{"formula": "tetragonal YMg2ZrAu4", "sg": "P4/mmm", "xc": "DFT (r2SCAN)", "remark": "metallic, and in good metals electrons carry most of the heat", "carrier thermal conductivity at 300 K according to the Wiedemann–Franz law [W m⁻¹ K⁻¹]": 29, "bulk modulus divided by modulus of rigidity": 3.72, "longitudinal speed of sound [km/s]": 3.67, "sound velocity vT (shear mode) [km/s]": 1.63, "Debye sound velocity vD [km/s]": 1.84, "ΘD [K]": 203, "amorphous limit of the lattice thermal conductivity [W m⁻¹ K⁻¹]": 0.53}
{"formula": "rhombohedral Y2Pt3Si", "sg": "R-3m", "xc": "DFT (r2SCAN)", "remark": "metallic, and in good metals electrons carry most of the heat", "carrier thermal conductivity at 300 K according to the Wiedemann–Franz law [W m⁻¹ K⁻¹]": 41, "bulk modulus divided by modulus of rigidity": 2.12, "longitudinal speed of sound [km/s]": 4.71, "sound velocity vT (shear mode) [km/s]": 2.53, "Debye sound velocity vD [km/s]": 2.83, "ΘD [K]": 321, "amorphous limit of the lattice thermal conductivity [W m⁻¹ K⁻¹]": 0.79}
{"formula": "AlTi3N2 MAX phase", "xc": "DFT (r2SCAN)", "remark": "metallic, and in good metals electrons carry most of the heat", "carrier thermal conductivity at 300 K according to the Wiedemann–Franz law [W m⁻¹ K⁻¹]": 11, "bulk modulus divided by modulus of rigidity": 1.42, "longitudinal speed of sound [km/s]": 9.00, "sound velocity vT (shear mode) [km/s]": 5.43, "Debye sound velocity vD [km/s]": 6.00, "ΘD [K]": 784, "amorphous limit of the lattice thermal conductivity [W m⁻¹ K⁻¹]": 2.1}
{"formula": "mitrofanovite Pt3Te4", "xc": "r2SCAN+rVV10", "remark": "metallic, and in good metals electrons carry most of the heat", "electronic thermal conductivity at 300 K from the Wiedemann–Franz law (r2SCAN) [W m⁻¹ K⁻¹]": 39, "bulk modulus divided by modulus of rigidity": 1.88, "longitudinal speed of sound [km/s]": 3.20, "sound velocity vT (shear mode) [km/s]": 1.78, "Debye sound velocity vD [km/s]": 1.99, "ΘD [K]": 206, "amorphous limit of the lattice thermal conductivity [W m⁻¹ K⁻¹]": 0.46}
{"formula": "cubic MgZnIn", "sg": "F-43m", "xc": "DFT (r2SCAN)", "remark": "metallic, and in good metals electrons carry most of the heat", "carrier thermal conductivity at 300 K according to the Wiedemann–Franz law [W m⁻¹ K⁻¹]": 120, "bulk modulus divided by modulus of rigidity": 1.76, "longitudinal speed of sound [km/s]": 4.24, "sound velocity vT (shear mode) [km/s]": 2.41, "Debye sound velocity vD [km/s]": 2.68, "ΘD [K]": 287, "amorphous limit of the lattice thermal conductivity [W m⁻¹ K⁻¹]": 0.65}
{"formula": "tetragonal Ti2ZnIn", "sg": "P4/mmm", "xc": "DFT (r2SCAN)", "remark": "metallic, and in good metals electrons carry most of the heat", "carrier thermal conductivity at 300 K according to the Wiedemann–Franz law [W m⁻¹ K⁻¹]": 16, "bulk modulus divided by modulus of rigidity": 1.59, "longitudinal speed of sound [km/s]": 5.44, "sound velocity vT (shear mode) [km/s]": 3.19, "Debye sound velocity vD [km/s]": 3.53, "ΘD [K]": 406, "amorphous limit of the lattice thermal conductivity [W m⁻¹ K⁻¹]": 0.98}
{"formula": "tetragonal SrMgPt2Zn", "sg": "I-4m2", "xc": "DFT (r2SCAN)", "remark": "metallic, and in good metals electrons carry most of the heat", "carrier thermal conductivity at 300 K according to the Wiedemann–Franz law [W m⁻¹ K⁻¹]": 66, "bulk modulus divided by modulus of rigidity": 2.89, "longitudinal speed of sound [km/s]": 3.72, "sound velocity vT (shear mode) [km/s]": 1.81, "Debye sound velocity vD [km/s]": 2.03, "ΘD [K]": 221, "amorphous limit of the lattice thermal conductivity [W m⁻¹ K⁻¹]": 0.55}
{"formula": "hexagonal ZrBeSi", "sg": "P63/mmc", "xc": "DFT (r2SCAN)", "remark": "metallic, and in good metals electrons carry most of the heat", "carrier thermal conductivity at 300 K according to the Wiedemann–Franz law [W m⁻¹ K⁻¹]": 51, "bulk modulus divided by modulus of rigidity": 1.18, "longitudinal speed of sound [km/s]": 7.94, "sound velocity vT (shear mode) [km/s]": 5.02, "Debye sound velocity vD [km/s]": 5.52, "ΘD [K]": 673, "amorphous limit of the lattice thermal conductivity [W m⁻¹ K⁻¹]": 1.7}